Simulation summary

rubidium gold sulfide (RbAu3S2) (P-3m1) by r2SCAN shifted to the HSE06 gap+SOC → calculated onset energy in excess of the band gap Eg 0.28 eV, direct absorption onset at α = 10 μm⁻¹ 2.75 eV, α at 589 nm (direct transitions only) 0.00 per μm, limiting efficiency of a 0.5-micrometre-thick solar cell based on the direct absorption spectrum 11.9 %
Zn3O(SO4)2 (Cmcm), holes in the valence band by HSE06+SOC → (PF/τ)_max (300 K) 6.6 ×10¹⁰ W/(m K² s), (PF/τ)_max (600 K) 11 ×10¹⁰ W/(m K² s), (PF/τ)_max (900 K) 14 ×10¹⁰ W/(m K² s)
KBiSe2 (P63/mmc) by r2SCAN+rVV10 → density 5.61 g/cm^3, cohesive energy (E_coh) 3.14 eV atom⁻¹
intermetallic NaAg2Zn3 (P6/mmm) by r2SCAN, with independent particles → k_film(365 nm) 2.74, n_film(365 nm) 1.03
antiperovskite Li3OBr (Pm-3m) by r2SCAN meta-GGA → valence-band separation Ev1 − Ev2 0.00 eV
C26H16F8P2 (P-1) by r2SCAN+rVV10 → ⟨V_Bader⟩(C) 10.6 Å³, ⟨V_Bader⟩(H) 6.4 Å³, ⟨V_Bader⟩(P) 15.0 Å³, ⟨V_Bader⟩(F) 15.5 Å³
intermetallic Co2Pt2Cu3 (C2/m), (001) in-plane biaxial strain of +0.75% by DFT (PBEsol) → density of states within about 0.2 eV of the Fermi energy 1.000 states/eV per atom, near-EF spin polarization -60.91 %, largest single-site spin moment (m_max) 1.701 μ_B, strain energy 1.403 meV/atom, average in-plane stress (tensile positive) 2.415 GPa
Cs6OCl4 (R-3c) by r2SCAN+rVV10 → E_f -2.03 eV atom⁻¹
Hf2InC MAX phase (P6_3/mmc), holes in the valence band by r2SCAN+SOC (remark: The undoped crystal's own electrons and holes change the coefficient by 10 μV/K or more up to 10²¹ per cm³ at 300 K, up to 10²¹ at 600 K and up to 10²¹ at 900 K, and the second set's often at heavier doping and lower temperature too. Those values hang on the overlap, and on giving electrons and holes the same relaxation time. r2SCAN can close a real gap) → thermoelectric power at 300 K and a carrier density of 1e+18 cm⁻³ 1 μV/K, thermoelectric power at 300 K and a carrier density of 1e+19 cm⁻³ 1 μV/K, thermoelectric power at 300 K and a carrier density of 1e+20 cm⁻³ 1 μV/K, thermoelectric power at 300 K and a carrier density of 1e+21 cm⁻³ 2 μV/K
hafnium zirconium platinum antimonide (Hf2ZrPt4Sb4) (I-42m) by r2SCAN meta-GGA → energy above the ground-state hull 0.0 meV/atom, cohesive energy (E_coh) 5.65 eV atom⁻¹, density 11.25 g/cm^3, formation energy with SOC -0.969 eV atom⁻¹
BaRh2Sb2 (C2/c) by r2SCAN+rVV10 → E_f -0.81 eV atom⁻¹
intermetallic RhPt4Cu7 (P-3m1), Ag-on-Pt substitution (site 1 of 2), Ag doping level: 6.25% by HSE06 hybrid DFT → density of states within about 0.4 eV of the Fermi energy 0.381 states/eV per atom
calcium copper arsenide (CaCu4As2) (P4_2/mnm) by r2SCAN meta-GGA → average Bader charge of Ca 1.40 e, average Bader charge of Cu 0.12 e, average Bader charge of As -0.93 e
BaZn6Ga12 (R-3m) by r2SCAN meta-GGA → E_f -0.01 eV atom⁻¹
CdSiO3 (P2_1/c), +2% uniaxial deformation along [010] by r2SCAN meta-GGA (remark: doubtful) → reciprocal of the direction-averaged inverse hole effective mass 3.012 mₑ
thallium titanium bromide (TlTi2Br6) (C2/m) by r2SCAN+U+rVV10 → ⟨V_Bader⟩(Tl) 33.3 Å³, ⟨V_Bader⟩(Ti) 11.3 Å³, ⟨V_Bader⟩(Br) 36.9 Å³